- monoclinic Br6 S2 Sn5 (C2/m): r²SCAN+rVV10 occupied Br 4p band centre relative to the VBM -2.52 eV
- orthorhombic Pt3 Rh1 V2 (Pmm2): r2SCAN Rh-site Vzz -5.30 ×10²¹ V/m², Rh quadrupolar asymmetry parameter ηQ 0.73
- MgGe3Se4 (R3): B3LYP computed band gap 2.24 eV
- orthorhombic In1 Pd1 Zn2 (Cmcm): r2SCAN real permittivity ε′ at 633 nm -9.6, absorptive part ε2 of the complex permittivity for 633 nm light 17